Calculated properties

FeBe4Si [F-43m] was studied in r2SCAN + spin-orbit coupling, where its SOC-induced valence-band spin splitting equals 0.00 meV and its conduction-electron spin splitting equals 43 meV.